DFT results

rhombohedral cadmium metastannate, carriers: holes | HSE06 with spin-orbit coupling where it matters, averaged at 300 K | HSE06 mean hole effective mass m_h*: 3.83 mₑ